Within r²SCAN shifted to the HSE06 gap, SrMg3TiN4 in I41/a is found to have an onset of direct absorption at 1 per μm of 3.85 eV, a calculated onset above band gap of 0.25 eV, an onset of direct absorption at 10 per μm of 4.17 eV, a direct absorption at 589 nm of 0.00 per μm and an efficiency of an ideal solar cell 0.5 μm thick by direct absorption of 0.2 %.
tetragonal Aurivillius-phase Ti4Bi4BaO15 was studied in r²SCAN shifted to the HSE06 gap, where its onset of direct absorption at 1 per μm equals 3.78 eV, its calculated onset above band gap equals 0.71 eV, its onset of direct absorption at 10 per μm equals 4.40 eV, its direct absorption at 589 nm equals 0.00 per μm and its efficiency of an ideal solar cell 0.5 μm thick by direct absorption equals 0.3 %.
C15H10N2O in P-1, triclinic was studied in r²SCAN+rVV10 shifted to the HSE06 gap, where its onset of direct absorption at 1 per μm equals 3.95 eV, its calculated onset above band gap equals 0.07 eV, its onset of direct absorption at 10 per μm equals 4.01 eV, its direct absorption at 589 nm equals 0.00 per μm and its efficiency of an ideal solar cell 0.5 μm thick by direct absorption equals 0.1 %.
C11H18N8O3 in Pmn2_1, orthorhombic was studied in r²SCAN+rVV10 shifted to the HSE06 gap, where its onset of direct absorption at 1 per μm equals 4.93 eV, its calculated onset above band gap equals 0.08 eV, its onset of direct absorption at 10 per μm equals 5.91 eV, its direct absorption at 589 nm equals 0.00 per μm and its efficiency of an ideal solar cell 0.5 μm thick by direct absorption equals 0.0 %.
C14H18CuN4O14 in P-1 was studied in r²SCAN+rVV10 shifted to the HSE06 gap, where its onset of direct absorption at 1 per μm equals 5.44 eV, its calculated onset above band gap equals 1.06 eV, its onset of direct absorption at 10 per μm equals 6.53 eV, its direct absorption at 589 nm equals 0.00 per μm and its efficiency of an ideal solar cell 0.5 μm thick by direct absorption equals 0.0 %.
Within r²SCAN shifted to the HSE06 gap, Hg2PbSrF8 in I-4m2, tetragonal is found to have an onset of direct absorption at 1 per μm of 4.41 eV, a calculated onset above band gap of 0.69 eV, an onset of direct absorption at 10 per μm of 4.41 eV, a direct absorption at 589 nm of 0.00 per μm and an efficiency of an ideal solar cell 0.5 μm thick by direct absorption of 0.0 %.
Within r²SCAN+U shifted to the HSE06 gap, Mg14ZnMnO16 in Pmmm is found to have an onset of direct absorption at 1 per μm of 5.13 eV, a calculated onset above band gap of 1.26 eV, an onset of direct absorption at 10 per μm of 6.44 eV, a direct absorption at 589 nm of 0.00 per μm and an efficiency of an ideal solar cell 0.5 μm thick by direct absorption of 0.0 %.
Within r²SCAN shifted to the HSE06 gap, K2ZnSbS4H in P-1, triclinic is found to have an onset of direct absorption at 1 per μm of 3.85 eV, a calculated onset above band gap of 0.16 eV, an onset of direct absorption at 10 per μm of 4.04 eV, a direct absorption at 589 nm of 0.00 per μm and an efficiency of an ideal solar cell 0.5 μm thick by direct absorption of 0.2 %.
Within r²SCAN shifted to the HSE06 gap+SOC, Ga2CaI8 in C2/m, monoclinic is found to have an onset of direct absorption at 1 per μm of 3.07 eV, a calculated onset above band gap of 0.15 eV, an onset of direct absorption at 10 per μm of 3.65 eV, a direct absorption at 589 nm of 0.00 per μm and an efficiency of an ideal solar cell 0.5 μm thick by direct absorption of 3.8 %.
Rb2Al2O9P2 in P-1, triclinic was studied in r²SCAN shifted to the HSE06 gap, where its onset of direct absorption at 1 per μm equals 7.49 eV, its calculated onset above band gap equals 0.78 eV, its onset of direct absorption at 10 per μm equals 8.72 eV, its direct absorption at 589 nm equals 0.00 per μm and its efficiency of an ideal solar cell 0.5 μm thick by direct absorption equals 0.0 %.
C7H5Cl5OTi in P-1, triclinic was studied in r²SCAN+rVV10 shifted to the HSE06 gap, where its onset of direct absorption at 1 per μm equals 3.10 eV, its calculated onset above band gap equals 0.03 eV, its onset of direct absorption at 10 per μm equals 3.25 eV, its direct absorption at 589 nm equals 0.00 per μm and its efficiency of an ideal solar cell 0.5 μm thick by direct absorption equals 3.5 %.
Within r²SCAN shifted to the HSE06 gap, ordered LiGa0.5Al0.5Se2 in I-4, tetragonal is found to have an onset of direct absorption at 1 per μm of 3.69 eV, a calculated onset above band gap of 0.09 eV, an onset of direct absorption at 10 per μm of 4.08 eV, a direct absorption at 589 nm of 0.00 per μm and an efficiency of an ideal solar cell 0.5 μm thick by direct absorption of 0.6 %.
KFrH4 in P1, triclinic was studied in r²SCAN shifted to the HSE06 gap, where its onset of direct absorption at 1 per μm equals 3.86 eV, its calculated onset above band gap equals 0.08 eV, its onset of direct absorption at 10 per μm equals 4.02 eV, its direct absorption at 589 nm equals 0.00 per μm and its efficiency of an ideal solar cell 0.5 μm thick by direct absorption equals 0.1 %.
Ca2VO4Br in Pbcm was studied in r²SCAN shifted to the HSE06 gap, where its onset of direct absorption at 1 per μm equals 4.32 eV, its calculated onset above band gap equals 0.17 eV, its onset of direct absorption at 10 per μm equals 5.13 eV, its direct absorption at 589 nm equals 0.00 per μm and its efficiency of an ideal solar cell 0.5 μm thick by direct absorption equals 0.0 %.
ScYNa2S4 in P2/m, monoclinic was studied in r²SCAN shifted to the HSE06 gap, where its onset of direct absorption at 1 per μm equals 3.75 eV, its calculated onset above band gap equals 0.82 eV, its onset of direct absorption at 10 per μm equals 3.90 eV, its direct absorption at 589 nm equals 0.00 per μm and its efficiency of an ideal solar cell 0.5 μm thick by direct absorption equals 1.3 %.
zincospiroffite (Zn2Te3O8) was studied in r²SCAN shifted to the HSE06 gap, where its onset of direct absorption at 1 per μm equals 4.75 eV, its calculated onset above band gap equals 0.00 eV, its onset of direct absorption at 10 per μm equals 5.08 eV, its direct absorption at 589 nm equals 0.00 per μm and its efficiency of an ideal solar cell 0.5 μm thick by direct absorption equals 0.0 %.
PbMn2F8 in I-42m was studied in r²SCAN+U shifted to the HSE06 gap, where its onset of direct absorption at 1 per μm equals 3.84 eV, its calculated onset above band gap equals 0.14 eV, its onset of direct absorption at 10 per μm equals 4.28 eV, its direct absorption at 589 nm equals 0.00 per μm and its efficiency of an ideal solar cell 0.5 μm thick by direct absorption equals 0.3 %.
Within r²SCAN+rVV10 shifted to the HSE06 gap, C7H9N2O4P in P-1, triclinic is found to have an onset of direct absorption at 1 per μm of 4.68 eV, a calculated onset above band gap of 0.04 eV, an onset of direct absorption at 10 per μm of 4.70 eV, a direct absorption at 589 nm of 0.00 per μm and an efficiency of an ideal solar cell 0.5 μm thick by direct absorption of 0.0 %.
Within r²SCAN+U shifted to the HSE06 gap, ZnNiPt2O6 in Cmmm is found to have an onset of direct absorption at 1 per μm of 3.04 eV, a calculated onset above band gap of 0.49 eV, an onset of direct absorption at 10 per μm of 3.29 eV, a direct absorption at 589 nm of 0.00 per μm and an efficiency of an ideal solar cell 0.5 μm thick by direct absorption of 4.3 %.
InPbLiCl6 in P-31c, trigonal was studied in r²SCAN shifted to the HSE06 gap+SOC, where its onset of direct absorption at 1 per μm equals 3.83 eV, its calculated onset above band gap equals 0.03 eV, its onset of direct absorption at 10 per μm equals 4.07 eV, its direct absorption at 589 nm equals 0.00 per μm and its efficiency of an ideal solar cell 0.5 μm thick by direct absorption equals 0.2 %.
Within r²SCAN+U shifted to the HSE06 gap, ScNiKF6 in Imma, orthorhombic is found to have an onset of direct absorption at 1 per μm of 6.52 eV, a calculated onset above band gap of 0.48 eV, an onset of direct absorption at 10 per μm of 8.57 eV, a direct absorption at 589 nm of 0.00 per μm and an efficiency of an ideal solar cell 0.5 μm thick by direct absorption of 0.0 %.
Within r²SCAN+rVV10 shifted to the HSE06 gap, NdSeCl in Pnma, orthorhombic (remark: 4f levels left out) is found to have an onset of direct absorption at 1 per μm of 3.19 eV, a calculated onset above band gap of 0.17 eV, an onset of direct absorption at 10 per μm of 3.60 eV, a direct absorption at 589 nm of 0.00 per μm and an efficiency of an ideal solar cell 0.5 μm thick by direct absorption of 2.6 %.
CrNaGe2O6 pyroxene was studied in r²SCAN+U shifted to the HSE06 gap, where its onset of direct absorption at 1 per μm equals 4.70 eV, its calculated onset above band gap equals 0.22 eV, its onset of direct absorption at 10 per μm equals 6.32 eV, its direct absorption at 589 nm equals 0.00 per μm and its efficiency of an ideal solar cell 0.5 μm thick by direct absorption equals 0.0 %.
C14H15NO2S in P-1, triclinic was studied in r²SCAN+rVV10 shifted to the HSE06 gap, where its onset of direct absorption at 1 per μm equals 5.14 eV, its calculated onset above band gap equals 0.04 eV, its onset of direct absorption at 10 per μm equals 5.15 eV, its direct absorption at 589 nm equals 0.00 per μm and its efficiency of an ideal solar cell 0.5 μm thick by direct absorption equals 0.0 %.
Within r²SCAN shifted to the HSE06 gap, PuKO4 in C2/c, monoclinic is found to have an onset of direct absorption at 1 per μm of 3.33 eV, a calculated onset above band gap of 0.11 eV, an onset of direct absorption at 10 per μm of 3.47 eV, a direct absorption at 589 nm of 0.00 per μm and an efficiency of an ideal solar cell 0.5 μm thick by direct absorption of 2.0 %.
TcRb2H9 in P-62m, hexagonal was studied in r²SCAN shifted to the HSE06 gap, where its onset of direct absorption at 1 per μm equals 6.17 eV, its calculated onset above band gap equals 0.13 eV, its onset of direct absorption at 10 per μm equals 6.25 eV, its direct absorption at 589 nm equals 0.00 per μm and its efficiency of an ideal solar cell 0.5 μm thick by direct absorption equals 0.0 %.
ReAgO4 in Pmn2_1, orthorhombic was studied in r²SCAN shifted to the HSE06 gap, where its onset of direct absorption at 1 per μm equals 4.14 eV, its calculated onset above band gap equals 0.26 eV, its onset of direct absorption at 10 per μm equals 4.17 eV, its direct absorption at 589 nm equals 0.00 per μm and its efficiency of an ideal solar cell 0.5 μm thick by direct absorption equals 0.0 %.
Within r²SCAN+rVV10 shifted to the HSE06 gap, PaBr3Cl in Cmcm is found to have an onset of direct absorption at 1 per μm of 3.44 eV, a calculated onset above band gap of 0.50 eV, an onset of direct absorption at 10 per μm of 5.59 eV, a direct absorption at 589 nm of 0.00 per μm and an efficiency of an ideal solar cell 0.5 μm thick by direct absorption of 1.0 %.
C13H16N2S in P-1 was studied in r²SCAN+rVV10 shifted to the HSE06 gap, where its onset of direct absorption at 1 per μm equals 4.37 eV, its calculated onset above band gap equals 0.07 eV, its onset of direct absorption at 10 per μm equals 4.43 eV, its direct absorption at 589 nm equals 0.00 per μm and its efficiency of an ideal solar cell 0.5 μm thick by direct absorption equals 0.0 %.